At the r²SCAN level, Nb3Mo2Rh in P4/mmm shows a cell volume V of 98.88 Å³ and a number of atoms in the cell of 6. At the LDA level, CdMg3F8 in Cmmm, no. 65 shows a cell volume V of 281.9 Å³ and a number of formula units Z of 2. According to PBEsol, Ga2TiHfZr8 in I4/mmm, no. 139 has a cell volume V of 491.2 Å³ and a number of atoms in the cell of 24. At the PET-OMAD-S (machine-learned potential) level, Si5GeN8 in Pm, no. 6 shows a cell volume V of 151.0 Å³ and a number of atoms in the cell of 14.